Simulation summary

Within HSE06, Sr2ZnH6 [P-3m1] is found to have a calculated direct gap E_g^dir of 2.62 eV and a bandgap calculated with spin–orbit coupling (SOC) of 2.05 eV.
GaAl3P2Sb2 [Amm2] was studied in r2SCAN+D3(BJ) (remark: doubtful), where its mean high-frequency relative permittivity equals 9.663 and its directionally averaged long-wavelength refractive index equals 3.109.
Hole transport in Ba3Lu2O6 [I4/mmm] was studied in r2SCAN + SOC, where its max. power factor/τ (T = 300 K) equals 10 ×10¹⁰ W/(m K² s), its max. power factor/τ (T = 600 K) equals 23 ×10¹⁰ W/(m K² s) and its max. power factor/τ (T = 900 K) equals 31 ×10¹⁰ W/(m K² s).
The (001) face of AgCrF4 [P2_1/c] (F-terminated, with F and AgCr beneath, from the bulk band edges) was studied in r2SCAN+U, where its surface EA equals 4.44 eV.
Within HSE06 + SOC, electrons in delafossite AgAlO2 [R-3m] is found to have a S (600 K, doping 1e+18 cm⁻³) of -532 μV K⁻¹, a S (600 K, doping 1e+19 cm⁻³) of -336 μV K⁻¹, a S (600 K, doping 1e+20 cm⁻³) of -156 μV K⁻¹ and a S (600 K, doping 1e+21 cm⁻³) of -49 μV K⁻¹.
NiZnSb [F-43m] was studied in r²SCAN, where its calculated density equals 8.03 g/cm³, its decomposition energy (negative if stable) equals -28 meV/atom, its cohesion energy equals 3.13 eV atom⁻¹ and its electronic density of states at the Fermi level N(E_F) equals 0.36 per eV per atom.
SrCoOSe [P6_3mc] was studied in HSE06, where its calculated direct gap E_g^dir equals 3.22 eV.
Within r²SCAN, La2Cu3Ga4Sn [P-4m2] is found to have a hyperbolic window width of 0.00 eV and a mean interband ε″ (800–2500 nm) of 28.
Ru(0001) deposited on Cu6Sn5(100) was studied in r2SCAN+rVV10, where its work of interfacial separation equals 3.23 J/m2, its minimum interfacial distance equals 2.49 Å and its ΔΦ (Ru relative to Cu6Sn5) equals 0.495 eV.
W2V2SSe7 [P3m1] (on the lattice of W2Mo2SSe7) was studied in TASK, where its density of electronic states g(E) within roughly 0.4 eV on either side of the Fermi level equals 0.139 states/eV per atom, its DOS spin polarization near E_F equals 40.99 % and its max. atomic spin moment m_s equals 1.335 μ_B.
Within r²SCAN, BaCaMg2 [P4/mmm] is found to have a plasma energy ħω_p of 3.81 eV, a root mean square (RMS) electron velocity on the Fermi surface of 5.12 ×10⁵ m/s, an interconnect figure of merit ρλ of 18.7 ×10⁻¹⁶ Ω m², a smallest principal plasma frequency of 3.48 eV, a highest plasma frequency ω_p in any direction of 3.96 eV and a figure of merit ρλ along the optimal transport axis of 17.8 ×10⁻¹⁶ Ω m².
C8H13ClN4O3 [C2] was studied in r2SCAN+rVV10, where its n-type DOS effective mass equals 14 mₑ, its effective density of states in the conduction band at 300 K equals 1.3e+21 cm⁻³, its energy difference between the first and second conduction bands equals 0.00 eV, its hole effective mass m_p* equals 30 mₑ, its density of states effective mass of holes equals 17 mₑ and its N_v at 300 K equals 1.8e+21 cm⁻³.
a Rh2Si/Si(001) Schottky contact, with In segregated at the interface was studied in r2SCAN with HSE06 band edges (remark: this method failed its lab check), where its n-type SBH equals 0.63 eV and its p-type SBH equals 0.49 eV.
Within r²SCAN, RuRhPt2 [P4mm] is found to have a formation energy per atom of -0.04 eV atom⁻¹.
HgZn2Te3 [P3m1] was studied in r²SCAN, where its min. optical phonon freq. at Γ (imag. as negative) equals 24.16 1/cm.
Ca2Pd4As3Sb [P-4m2] was studied in N12, where its density of electronic states g(E) within roughly 0.2 eV on either side of the Fermi level equals 0.487 states/eV per atom.
Within r²SCAN, AcRhSbO [P4/nmm] is found to have a plasma energy ħω_p of 3.25 eV, a root mean square (RMS) electron velocity on the Fermi surface of 5.18 ×10⁵ m/s, an interconnect figure of merit ρλ of 24.6 ×10⁻¹⁶ Ω m², a smallest principal plasma frequency of 0.27 eV, a highest plasma frequency ω_p in any direction of 3.98 eV and a figure of merit ρλ along the optimal transport axis of 16.4 ×10⁻¹⁶ Ω m².
C7H10O5 [P21] was studied in r2SCAN + SOC, where its energy separation of the spin-split valence bands equals 0.00 meV and its conduction-band spin splitting Δ_c equals 0.00 meV.
A N-for-Te substitution (N_Te) in Rb5LiO2Te [P4/mmm] was studied in r2SCAN+rVV10 with HSE06 band edges (remark: further charges may be stable), where its number of unpaired electrons in the +1 charge state equals 2 and its number of unpaired electrons in the 0 charge state equals 1.
Within r²SCAN, Y2Pd9Sb3 [C2/c] is found to have a number of electrons in occupied 5p states per Sb atom of 3.4 and an occupied Sb 5p band centre relative to E_F of -4.39 eV.
K3HCl2 [P-3m1] (+1.5% uniaxial strain along [11-20]) was studied in r²SCAN (remark: without LO-TO splitting), where its highest phonon wavenumber at q = 0 (without LO–TO splitting) equals 626 1/cm.
La3YO6 [R-3] was studied in PBE0 (remark: without LO-TO splitting), where its highest phonon wavenumber at q = 0 (without LO–TO splitting) equals 564 1/cm.
Within HSE06 with r2SCAN's spin-orbit shift, the 2D heterostructure Mg(OH)2/arsenene is found to have a calculated band gap E_g of arsenene of 2.12 eV and a calculated band gap E_g of Mg(OH)2 of 4.69 eV.
Cu2MnTe2 [F-43m] was studied in r²SCAN, where its n-type DOS effective mass equals 4.6 mₑ, its effective density of states in the conduction band at 300 K equals 2.5e+20 cm⁻³, its splitting between the lowest CB and the next like-spin CB equals 0.00 eV, its hole effective mass m_p* equals 0.50 mₑ, its density of states effective mass of holes equals 1.3 mₑ and its N_v at 300 K equals 3.8e+19 cm⁻³.
Within r2SCAN+rVV10, InAl3As4 [P-43m] (temperature: 300) is found to have a c-axis lattice thermal conductivity at 300 K from the Boltzmann transport equation with r2SCAN of 30.44 W/(m K).
CsNdHgTe3 [Cmcm] was studied in r2SCAN+rVV10 shifted to the HSE06 gap (remark: 4f levels left out), where its calculated absorption threshold measured from the band-gap energy equals 0.18 eV, its direct absorption edge (α = 10 μm⁻¹) equals 2.59 eV, its direct-transition absorption coefficient α(589 nm) equals 3.3 per μm and its theoretical maximum power conversion efficiency of a 0.5 μm thick solar cell from direct absorption equals 23.7 %.
Within HSE06, Fr4Br3Cl [Pm-3m] is found to have a calculated direct gap E_g^dir of 5.07 eV, a bandgap calculated with spin–orbit coupling (SOC) of 4.78 eV and a calculated minimum vertical band gap in the presence of SOC of 4.78 eV.
Within r²SCAN, Y2RuPdGa4 [Amm2] is found to have a number of electrons in occupied 4s states per Ga atom of 1.1, an occupied Ga 4s band centre relative to E_F of -6.69 eV, a number of electrons in occupied 4p states per Ga atom of 2.2 and an occupied Ga 4p band centre relative to E_F of -2.86 eV.
Within r2SCAN shifted to the HSE06 gap + SOC, TlAl(SO4)2 [P-3m1] is found to have a direct absorption edge (α = 1 μm⁻¹) of 6.77 eV, a calculated absorption threshold measured from the band-gap energy of 0.44 eV, a direct absorption edge (α = 10 μm⁻¹) of 6.94 eV, a direct-transition absorption coefficient α(589 nm) of 0.00 per μm and a theoretical maximum power conversion efficiency of a 0.5 μm thick solar cell from direct absorption of 0.0 %.
Within r²SCAN, LiHf3N4 [Pm-3m] is found to have a smallest eigenvalue of the plasma frequency tensor of 5.37 eV, an ω_p,mid/ω_p,max (principal values) of 1, a solar absorptivity of a planar surface of 47 %, a visible light transmittance of a film 200 nm thick of 33 %, a Q_LSP (−ε′/ε″) at 555 nm of 0.00 and an optical reflectance for 555 nm light of 8 %.
Pr3RuSi3 [C2/m] was studied in r²SCAN, where its compression modulus equals 80 GPa.
Within r²SCAN, ScPd8Sb2 [C2/m] is found to have an Im ε_inter at ħω = 0.5 eV of 84, an Im ε_inter at ħω = 0.75 eV of 65, an Im ε_inter at ħω = 1 eV of 38, an Im ε_inter at ħω = 1.25 eV of 27, an Im ε_inter at ħω = 1.5 eV of 23 and an Im ε_inter at ħω = 2 eV of 19.